{"formula": "orthorhombic In₆Mg₆Sr", "sg": "Immm", "xc": "r2SCAN", "distance to the convex hull [meV atom⁻¹]": 23, "cohesive energy per atom [eV/atom]": 2.26, "DOS at EF [per eV per atom]": 0.30, "unenhanced Sommerfeld coefficient γ [mJ/(mol K²)]": 9.2, "density [g/cc]": 4.80}
{"formula": "rhombohedral SnCuRu₂Sc₄", "sg": "R-3m", "xc": "r2SCAN", "distance to the convex hull [meV atom⁻¹]": 82, "cohesive energy per atom [eV/atom]": 5.01, "DOS at EF [per eV per atom]": 0.54, "unenhanced Sommerfeld coefficient γ [mJ/(mol K²)]": 10.24, "density [g/cc]": 6.57, "formation energy with SOC [eV/atom]": -0.523}
{"formula": "orthorhombic TiZr₃Sb₂", "sg": "Immm", "xc": "r2SCAN", "distance to the convex hull [meV atom⁻¹]": 0.0, "cohesive energy per atom [eV/atom]": 5.22, "DOS at EF [per eV per atom]": 0.35, "unenhanced Sommerfeld coefficient γ [mJ/(mol K²)]": 4.98, "density [g/cc]": 7.20, "formation energy with SOC [eV/atom]": -0.749}
{"formula": "orthorhombic Sn₇Co₂Sc₃", "sg": "Cmmm", "xc": "r2SCAN", "distance to the convex hull [meV atom⁻¹]": 159, "cohesive energy per atom [eV/atom]": 3.90, "DOS at EF [per eV per atom]": 0.57, "unenhanced Sommerfeld coefficient γ [mJ/(mol K²)]": 16.1, "density [g/cc]": 6.91, "formation energy with SOC [eV/atom]": -0.199}
{"formula": "cubic InPtNiMn", "sg": "F-43m", "xc": "r2SCAN", "distance to the convex hull [meV atom⁻¹]": 105, "cohesive energy per atom [eV/atom]": 4.39, "DOS at EF [per eV per atom]": 0.62, "unenhanced Sommerfeld coefficient γ [mJ/(mol K²)]": 5.84, "density [g/cc]": 11.58, "formation energy with SOC [eV/atom]": -0.387}
{"formula": "hexagonal ZnMg₁₄Si", "sg": "P-6m2", "xc": "r2SCAN", "distance to the convex hull [meV atom⁻¹]": 84, "cohesive energy per atom [eV/atom]": 1.85, "DOS at EF [per eV per atom]": 0.38, "unenhanced Sommerfeld coefficient γ [mJ/(mol K²)]": 14.4, "density [g/cc]": 2.13}
{"formula": "cubic Zn₃RhBa", "sg": "Pm-3m", "xc": "r2SCAN", "distance to the convex hull [meV atom⁻¹]": 15, "cohesive energy per atom [eV/atom]": 2.76, "DOS at EF [per eV per atom]": 0.51, "unenhanced Sommerfeld coefficient γ [mJ/(mol K²)]": 6.05, "density [g/cc]": 6.31}
{"formula": "tetragonal Rh₄MnHf₅", "sg": "P4/mmm", "xc": "r2SCAN", "distance to the convex hull [meV atom⁻¹]": 49, "cohesive energy per atom [eV/atom]": 6.42, "DOS at EF [per eV per atom]": 0.59, "unenhanced Sommerfeld coefficient γ [mJ/(mol K²)]": 13.9, "density [g/cc]": 13.37, "formation energy with SOC [eV/atom]": -0.745}
{"formula": "rhombohedral Pt₂PdCo", "sg": "R-3m", "xc": "r2SCAN", "distance to the convex hull [meV atom⁻¹]": 31, "cohesive energy per atom [eV/atom]": 5.15, "DOS at EF [per eV per atom]": 0.82, "unenhanced Sommerfeld coefficient γ [mJ/(mol K²)]": 7.76, "density [g/cc]": 16.14, "formation energy with SOC [eV/atom]": -0.095}
{"formula": "HfTi5Fe6", "sg": "Cmmm", "xc": "r2SCAN", "distance to the convex hull [meV atom⁻¹]": 33, "cohesive energy per atom [eV/atom]": 5.00, "DOS at EF [per eV per atom]": 0.17, "unenhanced Sommerfeld coefficient γ [mJ/(mol K²)]": 4.8, "density [g/cc]": 7.94, "formation energy with SOC [eV/atom]": -0.193}
{"formula": "triclinic RhNi₃Fe", "sg": "P1", "xc": "r2SCAN", "distance to the convex hull [meV atom⁻¹]": 50, "cohesive energy per atom [eV/atom]": 4.87, "DOS at EF [per eV per atom]": 0.82, "unenhanced Sommerfeld coefficient γ [mJ/(mol K²)]": 9.65, "density [g/cc]": 9.57}
{"formula": "orthorhombic IrVSi", "sg": "Pnma", "xc": "r2SCAN", "distance to the convex hull [meV atom⁻¹]": 0.0, "cohesive energy per atom [eV/atom]": 6.29, "DOS at EF [per eV per atom]": 0.07, "unenhanced Sommerfeld coefficient γ [mJ/(mol K²)]": 0.48, "density [g/cc]": 10.69, "formation energy with SOC [eV/atom]": -0.790}